First-principles data

CsK2VBr8 (P2/m)
functional: r2SCAN+rVV10
spin polarization at the Fermi level: 76 %